Calculated properties

compound	symmetry	theory	remark	result
Zr4Mo3Re3Tc2	P-6m2	r2SCAN, harmonic	-	upper edge divided by lower edge of the lowest-frequency gap in the r2SCAN phonon spectrum (set to 1 without a gap) 1; r2SCAN-calculated energy of zero-point motion 28.7 meV/atom; r2SCAN vibrational entropy at 298 K 413 J/(mol K)
MnSb3	Pnma	r2SCAN	-	distance to the convex hull 79 meV/atom; E_coh 2.75 eV atom⁻¹; density of states at the Fermi level 0.35 per eV per atom; unrenormalised electronic heat capacity coefficient 3.28 mJ/(mol K²); D_calc 6.30 g cm⁻³; ΔE_f with SOC -0.039 eV atom⁻¹
ZrTi2Ni9	R-3m	r2SCAN	-	vib. entropy (50 K) 13 J/(mol K); vib. entropy (100 K) 79 J/(mol K); vib. entropy (200 K) 223 J/(mol K); vib. entropy (298 K) 328 J/(mol K); vib. entropy (600 K) 528 J/(mol K); vib. entropy (1000 K) 679 J/(mol K)
NaNp2F8	P-1	r2SCAN+U	-	distance to the convex hull 40 meV/atom; density of states at the Fermi level 0.71 per eV per atom; unrenormalised electronic heat capacity coefficient 18.5 mJ/(mol K²); D_calc 6.94 g cm⁻³; DOS at the Fermi level (SOC included) 0.78 per eV per atom
Ta3Al5	Cmmm	r2SCAN	-	lowest Γ-point phonon frequency excluding acoustic modes (imaginary reported as negative) 86.59 cm-1; coefficient of linear expansion at 300 K averaged over the three principal axes 8.023 ppm/°C; Grüneisen parameter at 300 K 1.573; C_p(300 K) 183.84 J/(mol K); standard entropy at 298.15 K 218.64 J/(mol K)
Pt2S3	R-3m	r2SCAN+rVV10	-	distance to the convex hull 77 meV/atom; E_coh 4.69 eV atom⁻¹; density of states at the Fermi level 0.21 per eV per atom; unrenormalised electronic heat capacity coefficient 2.45 mJ/(mol K²); D_calc 8.99 g cm⁻³; ΔE_f with SOC -0.396 eV atom⁻¹
Ti4AsPN2	P-6m2	r2SCAN	-	distance to the convex hull 90 meV/atom; E_coh 5.82 eV atom⁻¹; density of states at the Fermi level 0.26 per eV per atom; unrenormalised electronic heat capacity coefficient 4.88 mJ/(mol K²); D_calc 5.41 g cm⁻³
InAlS2	I4/mcm	PBEsol	-	lowest Γ-point phonon frequency excluding acoustic modes (imaginary reported as negative) 43.15 cm-1; coefficient of linear expansion at 300 K averaged over the three principal axes 20.48 ppm/°C; basal-plane linear expansion coefficient α_⊥ at 300 K 27.57 ppm/°C; linear thermal expansion coefficient parallel to the c axis at 300 K 6.320 ppm/°C; Grüneisen parameter at 300 K 1.474; C_p(300 K) 91.16 J/(mol K)
Dy2Rh3Sn5	Cmc2_1	r2SCAN	4f levels left out	distance to the convex hull 0.0 meV/atom; density of states at the Fermi level 0.39 per eV per atom; unrenormalised electronic heat capacity coefficient 9.3 mJ/(mol K²); D_calc 9.74 g cm⁻³; ΔE_f with SOC -0.755 eV atom⁻¹
GdLuHg2	P4/mmm	r2SCAN	-	distance to the convex hull 0.0 meV/atom; E_coh 2.86 eV atom⁻¹; density of states at the Fermi level 0.75 per eV per atom; unrenormalised electronic heat capacity coefficient 7.04 mJ/(mol K²); D_calc 12.27 g cm⁻³; ΔE_f with SOC -0.604 eV atom⁻¹
Sr4MgSi2N6	Fddd	r2SCAN	-	isochoric molar heat capacity at 50 K 48 J/(mol K); isochoric molar heat capacity at 100 K 114 J/(mol K); isochoric molar heat capacity at 200 K 196 J/(mol K); isochoric molar heat capacity at 298 K 243 J/(mol K); isochoric molar heat capacity at 600 K 298 J/(mol K); isochoric molar heat capacity at 1000 K 313 J/(mol K)
Ca2Pt4Zn5	Fmmm	r2SCAN	-	distance to the convex hull 74 meV/atom; E_coh 3.80 eV atom⁻¹; density of states at the Fermi level 0.23 per eV per atom; unrenormalised electronic heat capacity coefficient 5.9 mJ/(mol K²); D_calc 9.77 g cm⁻³; ΔE_f with SOC -0.663 eV atom⁻¹
LaRuAs2	R-3m	PBEsol+DMFT	-	Sommerfeld constant 7.280 mJ/(mol K²)
CaTiMg glass (atomic ratio Ca:Ti:Mg = 68:20:12)	-	r2SCAN	a learned potential made the glass; the alloy has partly unmixed	density of states at the Fermi level 1.2 per eV per atom; γ_bare 3.2 ×10⁻⁴ k_B/K per atom
CaCu5-type YNi5	-	r2SCAN	-	heat capacity at constant pressure (T = 300 K) 144.6 J/(mol K); specific heat c at T = 300 K 0.379 J/(g K); molar electronic heat capacity C_e 3.0 J/(mol K)
half-Heusler ZrNiSn	F-43m	r2SCAN, harmonic, at constant volume	-	C_V(298 K) from r2SCAN harmonic phonons 70.2 J/(mol K)
ZrTaCu2Ge4	P4mm	r2SCAN	-	distance to the convex hull 2 meV/atom; E_coh 4.96 eV atom⁻¹; density of states at the Fermi level 0.17 per eV per atom; unrenormalised electronic heat capacity coefficient 3.28 mJ/(mol K²); D_calc 9.10 g cm⁻³; ΔE_f with SOC -0.341 eV atom⁻¹
CoBiS	Pmn2_1	PBEsol+DMFT	-	Sommerfeld constant 3.183 mJ/(mol K²)
MnNi4Ga	C2/m	r2SCAN	-	distance to the convex hull 71 meV/atom; E_coh 4.33 eV atom⁻¹; density of states at the Fermi level 0.65 per eV per atom; unrenormalised electronic heat capacity coefficient 9.18 mJ/(mol K²); D_calc 8.75 g cm⁻³
Zr8S3	C2/m	r2SCAN	-	distance to the convex hull 12 meV/atom; E_coh 5.96 eV atom⁻¹; density of states at the Fermi level 0.79 per eV per atom; unrenormalised electronic heat capacity coefficient 20.6 mJ/(mol K²); D_calc 6.38 g cm⁻³
SrPd3P2	C2/m	r2SCAN	-	distance to the convex hull 32 meV/atom; E_coh 4.30 eV atom⁻¹; density of states at the Fermi level 0.43 per eV per atom; unrenormalised electronic heat capacity coefficient 6.12 mJ/(mol K²); D_calc 7.44 g cm⁻³
RbDy2Cl7	Pnma	r2SCAN+rVV10	-	vib. entropy (50 K) 62 J/(mol K); vib. entropy (100 K) 152 J/(mol K); vib. entropy (200 K) 289 J/(mol K); vib. entropy (298 K) 381 J/(mol K); vib. entropy (600 K) 550 J/(mol K); vib. entropy (1000 K) 677 J/(mol K)
Ca5Sb3F	I4/mcm	r2SCAN+rVV10	-	isochoric molar heat capacity at 50 K 78.3 J/(mol K); isochoric molar heat capacity at 100 K 153.0 J/(mol K); isochoric molar heat capacity at 200 K 200.7 J/(mol K); isochoric molar heat capacity at 298 K 213.3 J/(mol K); isochoric molar heat capacity at 600 K 221.4 J/(mol K); isochoric molar heat capacity at 1000 K 223.2 J/(mol K)
L10 CoPt	P4/mmm	PBEsol+DMFT	-	Sommerfeld constant 45.16 mJ/(mol K²)